Simulation summary

Calculations on holes in LiAlGe in F-43m with HSE06 with spin–orbit coupling yield an absolute Seebeck coefficient S(T = 300 K) at doping level N = 1e+18 cm⁻³ of 420 uV/K, an absolute Seebeck coefficient S(T = 300 K) at doping level N = 1e+19 cm⁻³ of 236 uV/K, an absolute Seebeck coefficient S(T = 300 K) at doping level N = 1e+20 cm⁻³ of 102 uV/K and an absolute Seebeck coefficient S(T = 300 K) at doping level N = 1e+21 cm⁻³ of 29 uV/K.

Calculations on monoclinic Ag₄Mg₂Ba₃ in C2/m, No. 12 with r2SCAN yield a (ρλ)_max (worst transport axis) of 30.7 ×10⁻¹⁶ Ω m².

Calculations on Ba2Zn7Al in P-4m2 with SevenNet-0 (machine-learned potential) yield a B0 of 36 GPa.

With r2SCAN, we obtain for orthorhombic AlPtCa in Pnma, No. 62 a formation energy per atom of -1.03 eV atom⁻¹.

Calculations on Co replacing Ti (CoTi) in cubic TiSr₆O₈ in Fm-3m, No. 225 with r²SCAN with HSE06 band edges (remark: further charges may be stable) yield a zero-phonon line (ZPL) for hole capture at q = -2 of 2.85 eV, a lattice relaxation energy for hole capture by the -2 charge state of 1.13 eV, an average phonon energy for hole capture in charge state -2 of 41 meV, a lower bound to the Huang-Rhys S factor for hole capture at a centre in charge state -2 of 27.5, a classical hole capture barrier (q = -2) of 0.66 eV and a peak photon energy emitted if hole capture by the -2 charge state is radiative of 1.73 eV.

With r2SCAN, we obtain for orthorhombic WGe₂ in Pnma, No. 62 a superconducting transition temperature for μ* = 0.10 of 0.00 K and a superconducting transition temperature for μ* = 0.16 of 0.00 K.

Calculations on trigonal LiNaCsSb in P-3m1, No. 164 with r²SCAN+rVV10 yield a computed smallest direct gap of 0.86 eV.

Calculations on cubic SnHfF₆ in Fm-3m, No. 225 with r²SCAN shifted to the HSE06 gap yield a photon energy hν at the 10 per micron onset of direct absorption of 6.07 eV, a direct optical absorption coefficient α at λ = 589 nm of 0.00 per μm and an ideal solar cell efficiency η (thickness L = 0.5 μm, direct absorption) of 0.0 %.

With r2SCAN, we obtain for monoclinic Sn₄InMg in C2/m, No. 12 a magnitude of the In quadrupole coupling constant of 181 MHz, a maximum indium nuclear quadrupole resonance (NQR) frequency of 29.2 MHz, an EFG Vzz (Sn) of -6.50 ×10²¹ V/m² and an asymmetry parameter η of the Sn EFG tensor of 0.42.

With r2SCAN, we obtain for the (10-10) face of trigonal MgSr₂H₆ in P-3m1, No. 164 (H-terminated, with Sr beneath) an empty surface state depth below EC of 0.86 eV and a mean in-plane tensile surface stress of 0.0 N/m.

With r²SCAN+rVV10 with HSE06 band edges, we obtain for orthorhombic SrSnO₃(010) covered by cubic CaSe(100) a valence band lineup (CaSe measured from SrSnO₃) of 2.78 eV and a conduction band lineup (CaSe measured from SrSnO₃) of 2.06 eV.

With r2SCAN, we obtain for trigonal WHfCaO₆ in P-31c, No. 163 an average phonon frequency of the Ca atoms of 193 cm-1, an average phonon frequency of the Hf atoms of 149 cm-1, an average phonon frequency of the W atoms of 185 cm-1 and an average phonon frequency of the O atoms of 459 cm-1.